crystal, symmetry, system, method, result
NH₄CaCl₃, #26, -, HSE06, theoretical smallest valence-to-conduction band separation at the same k-point 6.44 eV; theoretical band gap in the presence of spin-orbit coupling 6.43 eV
Ti₃CAs, #63, -, r2SCAN, Drude plasma frequency 3.04 eV; √⟨v_F²⟩ 3.25 ×10⁵ m/s; product of resistivity and mean free path 18.2 ×10⁻¹⁶ Ω m²; minimum unscreened plasma frequency 2.34 eV; ħω_p (max) 3.83 eV; ρ × λ (best axis) 11.7 ×10⁻¹⁶ Ω m²
NaErP₂S₆, #2, -, r2SCAN, enthalpy of formation -1.08 eV/atom
TlInP₂Se₆, #2, -, r2SCAN+rVV10, electron DOS mass mde 1.2 mₑ; conduction band effective density of states Nc at 300 K 3.3e+19 cm⁻³; gap to the next-higher conduction band 0.08 eV; effective mass (holes) 1.5 mₑ; hole DOS effective mass 4.1 mₑ; effective DOS Nv (T = 300 K) 2.1e+20 cm⁻³
MoS, Cm, -, r2SCAN+rVV10, enthalpy of formation -0.69 eV/atom
ZnIn2GeO6, R3, -, r2SCAN, largest linear electro-optic coefficient 3.61 pm/V; largest product of the cubed refractive index and the Pockels coefficient 32.8 pm/V; maximum electro-optic figure of merit n³r/ε (ε along the field) 1.79 pm/V
C₆H₁₂CaMnO₁₂, #15, "(101̄) surface, top layer H (out of 3 H), then 2 H (out of 3 H) and C", r2SCAN+U+rVV10, cleavage energy 25.9 meV/Å^2; mean in-plane tensile surface stress 0.2 N/m
Na3Mg2NpS6, C2/m, -, r2SCAN, shear modulus μ 28.9 GPa; Young's modulus (Y) 72.8 GPa; Poisson ratio 0.26; calculated density 3.67 g cm⁻³; bulk modulus (K) 49.9 GPa; AU 0.09